Computed values

1. LiPd2Sn (Fm-3m): PET-OMat-S (machine-learned potential) formation enthalpy -0.66 eV per atom
2. Ca2NpO4 (Pbam): DFT-r2SCAN formation enthalpy -3.39 eV per atom
3. ScTa2In3 (Cmmm): DFT-PBEsol formation enthalpy -0.02 eV per atom
4. Ag2HgGeSe2Te2 (Fmm2): DFT-HSE06 (remark: doubtful: it includes the strain energy of another functional's geometry) formation enthalpy -0.23 eV per atom